Calculated properties

We ran r²SCAN on HfZr3Sb2As2 (P3m1) and found that its energy above the convex hull is 0.0 meV atom⁻¹, its E_coh per atom is 5.37 eV per atom, its DOS at EF is 0.27 per eV per atom, its Sommerfeld parameter γ from the bare DOS at EF is 5.04 mJ/(mol K²), its ρ_calc is 7.90 g/cm^3 and its formation enthalpy with spin-orbit coupling is -1.086 eV per atom.
When Rb2AlNp3O12 (R-3m) is calculated with r²SCAN, the energy above the convex hull is 57 meV atom⁻¹, the E_coh per atom is 5.73 eV per atom, the DOS at EF is 0.71 per eV per atom, the Sommerfeld parameter γ from the bare DOS at EF is 30.2 mJ/(mol K²), the ρ_calc is 6.15 g/cm^3 and the formation enthalpy with spin-orbit coupling is -2.881 eV per atom.
We ran r²SCAN on Ti2Ni2Rh2GaAl (P-4m2) and found that its energy above the convex hull is 56 meV atom⁻¹, its E_coh per atom is 5.26 eV per atom, its DOS at EF is 0.28 per eV per atom, its Sommerfeld parameter γ from the bare DOS at EF is 5.28 mJ/(mol K²) and its ρ_calc is 8.04 g/cm^3.
When Ba6AgSi2 (Immm) is calculated with r²SCAN, the energy above the convex hull is 71 meV atom⁻¹, the E_coh per atom is 3.00 eV per atom, the DOS at EF is 0.33 per eV per atom, the Sommerfeld parameter γ from the bare DOS at EF is 6.93 mJ/(mol K²) and the ρ_calc is 4.27 g/cm^3.
We ran r²SCAN on YbGa6 (P4/nbm) and found that its energy above the convex hull is 6 meV atom⁻¹, its E_coh per atom is 3.03 eV per atom, its DOS at EF is 0.32 per eV per atom, its Sommerfeld parameter γ from the bare DOS at EF is 5.32 mJ/(mol K²), its ρ_calc is 7.28 g/cm^3 and its formation enthalpy with spin-orbit coupling is -0.306 eV per atom.
When Ba8RhAg2 (C2/m) is calculated with r2SCAN+rVV10, the energy above the convex hull is 43 meV atom⁻¹, the E_coh per atom is 2.86 eV per atom, the DOS at EF is 0.70 per eV per atom, the Sommerfeld parameter γ from the bare DOS at EF is 18.0 mJ/(mol K²) and the ρ_calc is 4.32 g/cm^3.
We ran r²SCAN on Y6BiP2S3 (C2/m) and found that its energy above the convex hull is 67 meV atom⁻¹, its E_coh per atom is 5.49 eV per atom, its DOS at EF is 0.33 per eV per atom, its Sommerfeld parameter γ from the bare DOS at EF is 9.2 mJ/(mol K²), its ρ_calc is 5.31 g/cm^3 and its formation enthalpy with spin-orbit coupling is -1.929 eV per atom.
We ran r²SCAN on La3In4 (Cmcm) and found that its energy above the convex hull is 66 meV atom⁻¹, its E_coh per atom is 3.66 eV per atom, its DOS at EF is 0.59 per eV per atom, its Sommerfeld parameter γ from the bare DOS at EF is 9.80 mJ/(mol K²) and its ρ_calc is 6.70 g/cm^3.
We ran r²SCAN on Ca2Pd3 (Immm) and found that its energy above the convex hull is 7 meV atom⁻¹, its E_coh per atom is 3.98 eV per atom, its DOS at EF is 0.31 per eV per atom, its Sommerfeld parameter γ from the bare DOS at EF is 3.65 mJ/(mol K²) and its ρ_calc is 6.33 g/cm^3.
When Ca2Rh3As4 (Fmmm) is calculated with r²SCAN, the energy above the convex hull is 127 meV atom⁻¹, the E_coh per atom is 4.33 eV per atom, the DOS at EF is 0.50 per eV per atom, the Sommerfeld parameter γ from the bare DOS at EF is 10.53 mJ/(mol K²) and the ρ_calc is 6.56 g/cm^3.
We ran r²SCAN on PdCuAg (Cmcm) and found that its energy above the convex hull is 49 meV atom⁻¹, its E_coh per atom is 3.67 eV per atom, its DOS at EF is 0.28 per eV per atom, its Sommerfeld parameter γ from the bare DOS at EF is 1.98 mJ/(mol K²) and its ρ_calc is 10.53 g/cm^3.
We ran r²SCAN on Rb5Pu2F12 (C2/m) and found that its energy above the convex hull is 15 meV atom⁻¹, its E_coh per atom is 4.58 eV per atom, its DOS at EF is 0.54 per eV per atom, its Sommerfeld parameter γ from the bare DOS at EF is 24.3 mJ/(mol K²), its ρ_calc is 5.03 g/cm^3 and its formation enthalpy with spin-orbit coupling is -3.488 eV per atom.
We ran r²SCAN on Nb4GeB (P4/mcc) and found that its energy above the convex hull is 59 meV atom⁻¹, its E_coh per atom is 6.48 eV per atom, its DOS at EF is 0.43 per eV per atom, its Sommerfeld parameter γ from the bare DOS at EF is 6.06 mJ/(mol K²) and its ρ_calc is 8.20 g/cm^3.
We ran r2SCAN+rVV10 on NbNiSe2 (P21/c) and found that its energy above the convex hull is 64 meV atom⁻¹, its E_coh per atom is 4.99 eV per atom, its DOS at EF is 0.29 per eV per atom, its Sommerfeld parameter γ from the bare DOS at EF is 2.68 mJ/(mol K²) and its ρ_calc is 6.63 g/cm^3.
We ran r²SCAN on ScPtGa2 (Cmcm) and found that its energy above the convex hull is 0.0 meV atom⁻¹, its E_coh per atom is 4.80 eV per atom, its DOS at EF is 0.35 per eV per atom, its Sommerfeld parameter γ from the bare DOS at EF is 3.28 mJ/(mol K²), its ρ_calc is 9.35 g/cm^3 and its formation enthalpy with spin-orbit coupling is -0.947 eV per atom.
When Sr6Ti3MoO14 (Pmm2) is calculated with r2SCAN+U, the energy above the convex hull is 7 meV atom⁻¹, the DOS at EF is 0.03 per eV per atom, the Sommerfeld parameter γ from the bare DOS at EF is 1.7 mJ/(mol K²) and the ρ_calc is 5.21 g/cm^3.
We ran r²SCAN on PaU2PuAs4 (P2/m) and found that its energy above the convex hull is 11 meV atom⁻¹, its E_coh per atom is 5.26 eV per atom, its DOS at EF is 0.76 per eV per atom, its Sommerfeld parameter γ from the bare DOS at EF is 14.24 mJ/(mol K²), its ρ_calc is 10.27 g/cm^3 and its formation enthalpy with spin-orbit coupling is -1.273 eV per atom.
When Au7Zn5 (C2/m) is calculated with r²SCAN, the energy above the convex hull is 32 meV atom⁻¹, the E_coh per atom is 2.78 eV per atom, the DOS at EF is 0.25 per eV per atom, the Sommerfeld parameter γ from the bare DOS at EF is 7.1 mJ/(mol K²), the ρ_calc is 14.55 g/cm^3 and the formation enthalpy with spin-orbit coupling is -0.181 eV per atom.
When MgGaSn4 (P21/c) is calculated with r²SCAN, the energy above the convex hull is 207 meV atom⁻¹, the E_coh per atom is 2.80 eV per atom, the DOS at EF is 0.43 per eV per atom, the Sommerfeld parameter γ from the bare DOS at EF is 6.06 mJ/(mol K²), the ρ_calc is 6.23 g/cm^3 and the formation enthalpy with spin-orbit coupling is 0.138 eV per atom.
We ran r²SCAN on La2MgZn6 (P-3m1) and found that its energy above the convex hull is 74 meV atom⁻¹, its E_coh per atom is 2.33 eV per atom, its DOS at EF is 0.67 per eV per atom, its Sommerfeld parameter γ from the bare DOS at EF is 14.31 mJ/(mol K²) and its ρ_calc is 6.23 g/cm^3.
When La4RuBi2 (I4/mmm) is calculated with r2SCAN+rVV10, the energy above the convex hull is 99 meV atom⁻¹, the E_coh per atom is 4.90 eV per atom, the DOS at EF is 0.71 per eV per atom, the Sommerfeld parameter γ from the bare DOS at EF is 11.76 mJ/(mol K²), the ρ_calc is 7.59 g/cm^3 and the formation enthalpy with spin-orbit coupling is -0.780 eV per atom.
We ran r²SCAN on LiMn5CoP4 (Amm2) and found that its energy above the convex hull is 62 meV atom⁻¹, its E_coh per atom is 3.85 eV per atom, its DOS at EF is 0.37 per eV per atom, its Sommerfeld parameter γ from the bare DOS at EF is 9.7 mJ/(mol K²) and its ρ_calc is 5.67 g/cm^3.
We ran r²SCAN on FeZn4 (I4/m) and found that its energy above the convex hull is 52 meV atom⁻¹, its E_coh per atom is 2.08 eV per atom, its DOS at EF is 0.38 per eV per atom, its Sommerfeld parameter γ from the bare DOS at EF is 4.45 mJ/(mol K²) and its ρ_calc is 7.87 g/cm^3.
We ran r²SCAN on Ti17Al12 (I-43m) and found that its energy above the convex hull is 23 meV atom⁻¹, its E_coh per atom is 4.60 eV per atom, its DOS at EF is 0.48 per eV per atom, its Sommerfeld parameter γ from the bare DOS at EF is 33.1 mJ/(mol K²) and its ρ_calc is 3.92 g/cm^3.